{"compound": "tetragonal Nb2Ru5ZnB2", "space_group": "P4/mbm", "system": "99Ru nuclear gamma resonance (NGR) spectrum", "method": "r²SCAN", "average isomer shift relative to Ru metal [mm/s]": -0.20}
{"compound": "orthorhombic Sr2Ru5B4", "space_group": "Fmmm", "system": "99Ru nuclear gamma resonance (NGR) spectrum", "method": "r²SCAN", "average isomer shift relative to Ru metal [mm/s]": -0.15}